DFT results

## La₅RuSe₄ (No. 87)
PET-OMat-S (machine-learned potential) results
ΔHf: -1.62 eV per atom

## SrPdTl₂ (No. 63)
r2SCAN meta-GGA results
single-crystal elastic constant C44: 17.9 GPa
single-crystal elastic constant C55: 38.0 GPa
single-crystal elastic constant C66: 15.2 GPa

## CeRu₃Si₂ (No. 191)
r2SCAN meta-GGA results
ΔHf: -0.69 eV per atom

## Sc₄MgIr₂ (No. 166)
r2SCAN meta-GGA results
shear modulus of elasticity: 21.3 GPa
E: 59.9 GPa
lateral contraction ratio ν: 0.41
ρ_calc: 7.07 g/cc
hydrostatic bulk modulus: 107 GPa
elastic anisotropy (universal index): 1.6

## brookite TiO2 (Pbca), Nb on Ti's site
r2SCAN with HSE06 band edges results
remark: further charges may be stable
number of unpaired electrons (q = +1): 0.00
number of unpaired electrons (q = 0): 1

## GeOF₂ (No. 4)
r2SCAN+rVV10 results
dE_g/dP: -64.0 meV/GPa
computed V(dE_g/dV): 1.07 eV
computed dE_g^dir/d ln V: 1.12 eV
hydrostatic bulk modulus: 16.7 GPa

## ZrSeS (P63mc)
r2SCAN+rVV10 results
electron effective mass m*: 0.75 m_e

## Y₄Rh₃Ir (No. 123)
r2SCAN meta-GGA results
remark: metallic, and in good metals electrons carry most of the heat
Pugh's ratio B/G: 3.24
speed of sound (longitudinal): 4.39 km/s
transverse elastic wave velocity vt: 2.05 km/s
average sound velocity: 2.31 km/s
θ_Debye: 254 K
minimum lattice thermal conductivity κ_min: 0.64 W/mK

## LaCuSnS₃ (No. 11)
r2SCAN meta-GGA results
energy above the hull (EAH): 76 meV per atom
cohesive energy of the solid: 4.55 eV per atom
ρ_calc: 4.82 g/cc
spin-orbit-corrected formation energy per atom: -1.223 eV per atom

## caesium nickel chloride (No. 194)
r2SCAN+U+rVV10 results
electron DOS effective mass: 13 m_e
effective conduction band density of states (300 K): 1.2e+21 cm⁻³
energy offset of the next same-spin conduction band: 0.00 eV
effective mass (holes): 4.5 m_e
hole DOS mass mdh: 9.6 m_e
effective valence band density of states (300 K): 7.5e+20 cm⁻³

## Sc2RhGa5 (I4/mmm)
r2SCAN meta-GGA results
real part of the dielectric function at 633 nm: -5.0
imaginary part of the dielectric constant at a wavelength of 633 nm: 24

## Ca₃Pt₃Zn (No. 63)
r2SCAN meta-GGA results
unscreened Drude plasma frequency ħω_p: 3.73 eV
lowest of the three principal unscreened plasma energies: 3.33 eV
lowest plasmon energy ħω_pl: 10.65 eV
plasmonic figure of merit −ε′/ε″ at 633 nm: 0.23
percentage of solar radiation absorbed by an opaque slab: 44 %
daylight transmittance of a 10 nm film: 42 %

## ZnSc₂S₄ (No. 227), hole transport
HSE06+SOC results
300 K Seebeck coefficient when doped to 1e+18 carriers per cubic centimeter: 525 μV K⁻¹
300 K Seebeck coefficient when doped to 1e+19 carriers per cubic centimeter: 330 μV K⁻¹
300 K Seebeck coefficient when doped to 1e+20 carriers per cubic centimeter: 158 μV K⁻¹
300 K Seebeck coefficient when doped to 1e+21 carriers per cubic centimeter: 54 μV K⁻¹

## C5H4O3N2 (Cmc21)
r2SCAN+rVV10 results
remark: elastically unstable
single-crystal elastic constant C11: 28.7 GPa
single-crystal elastic constant C12: 6.4 GPa
single-crystal elastic constant C13: 3.0 GPa
single-crystal elastic constant C22: 96.4 GPa
single-crystal elastic constant C23: 11.3 GPa
single-crystal elastic constant C33: 84.2 GPa

## Mg3SeS2 (Cc), (101) surface
r2SCAN+rVV10 results
surface energy γ: 0.72 J/m^2

## As₂S₃O₁₂ (No. 14)
r2SCAN+rVV10 results
per-atom electron population of the occupied As(4s) states: 1.6
DOS-weighted average of E − E_VBM over occupied As 4s states: -6.95 eV
per-atom electron population of the occupied As(4p) states: 1.6
DOS-weighted average of E − E_VBM over occupied As 4p states: -4.36 eV
per-atom electron population of the occupied S(3p) states: 1.3
DOS-weighted average of E − E_VBM over occupied S 3p states: -6.04 eV